formula	space group	functional	volume [Å³ per atom]
Mg4IrPd2	#166	r²SCAN	17.4
ordered BeBr1.5Cl0.5	#1	LDA	23.5
LaMg5Ga2	#71	r²SCAN	23.1
V6AuSi	#200	r²SCAN	13.6